Calculated properties

crystal, space group, theory, volume of the unit cell [Å³], number of atoms in the cell
AuCN, P6mm, r²SCAN+D3(BJ), 49.12, 3